First-principles data

Crystal	Space group	Case	Theory	Remark	Result
monoclinic TlAuS (thallium gold sulfide)	C2/m	(110) surface plane	DFT-r2SCAN	perhaps lowered by a distortion	surface energy 0.17 J/m2
HgCdTe2	P3m1	F on Te's site, site 1a at 0 0 0.37, in the growth that favours it most	r2SCAN+rVV10 with HSE06 band edges	further charges may be stable	formation energy with Fermi level at valence band top (charge +1) 0.93 eV; formation energy with Fermi level at valence band top (charge -1) 2.08 eV
Ge2AsTe4	C2/m	-	r2SCAN+rVV10	-	elastic constant (C11) 65.8 GPa; elastic constant (C12) 33.6 GPa; elastic constant (C13) 32.4 GPa; elastic constant (C22) 75.5 GPa; elastic constant (C23) 30.6 GPa; elastic constant (C33) 67.2 GPa
cubic Ba4Pt3 intermetallic	I-43d	-	DFT-r2SCAN	-	unscreened plasma energy of free electrons 2.08 eV; lowest plasmon 7.19 eV; sunlight absorbed by an opaque piece 59 %; daylight through a 10 nm film 49 %; mean interband ε2 from 800 to 2500 nm 16